Computed values

monoclinic PdNi3Ge4 (Pm, monoclinic)
functional: SevenNet-0 (machine-learned potential)
volume of the conventional unit cell: 115.1 Å³
number of atoms in the cell: 8

tetragonal Na3AuO2 (P42/mnm, tetragonal)
functional: PBEsol
volume of the conventional unit cell: 427.7 Å³
number of formula units Z: 4
volume per atom: 17.82 Å³

trigonal GaTaO4 (gallium tantalate) (P3121, trigonal)
functional: MACE-MPA-0 (machine-learned potential)
volume of the conventional unit cell (Z = 3): 328.2 Å³

vacancy-ordered double perovskite cesium hexachlorostannate (Fm-3m, cubic)
functional: PBE
volume of the conventional unit cell (Z = 4): 1242 Å³

monoclinic Al7InP6As2 (C2, monoclinic)
functional: PET-MAD-S 1.6+D3(BJ) (machine-learned potential)
volume of the conventional unit cell: 684.0 Å³
number of formula units Z: 2
volume per atom: 21.38 Å³

orthorhombic Ca6Pd2SbAu3 (Immm, orthorhombic)
functional: PBEsol
volume of the conventional unit cell: 550.2 Å³
number of atoms in the cell: 24
volume per atom: 22.93 Å³

monoclinic KLiTlI3 (P21/m, monoclinic)
functional: r²SCAN+rVV10
volume of the conventional unit cell: 492.1 Å³
number of atoms in the cell: 12

rhombohedral CsBiF6 (cesium hexafluorobismuthate) (R-3, rhombohedral)
functional: r2SCAN
volume of the conventional unit cell (hexagonal axes, 24 atoms): 448.8 Å³

tetragonal Cs2PbCl2Br2 (I4/mmm, tetragonal)
functional: HSE06
volume of the conventional unit cell (14 atoms): 590.8 Å³
volume per atom: 42.20 Å³

tetragonal KIr2B2H (I4mm, tetragonal)
functional: r2SCAN
volume of the conventional unit cell (Z = 2): 179.0 Å³

cubic Ca2PdAu (Fm-3m, cubic)
functional: revTPSS
volume of the conventional unit cell (Z = 4): 356.2 Å³
volume per atom: 22.27 Å³

monoclinic Mg2TeO5 (C2/c, monoclinic)
functional: PBEsol
volume of the conventional unit cell: 357.4 Å³
number of atoms in the cell: 32

tetragonal Au4Ag4Ge (I4/mmm, tetragonal)
functional: HSE06
volume of the conventional unit cell (Z = 2): 316.6 Å³

orthorhombic Fe3PtPd2 (Cmmm, orthorhombic)
functional: HSE06
remark: doubtful: it relaxed to a cell whose proportions differ from the given one's by over 8%
volume of the conventional unit cell: 172.3 Å³
number of formula units Z: 2

orthorhombic SrAgO2 (Cmmm, orthorhombic)
functional: r2SCAN
volume of the conventional unit cell (Z = 4): 244.8 Å³

dhcp palladium
functional: PBEsol
volume of the conventional unit cell (4 atoms): 58.24 Å³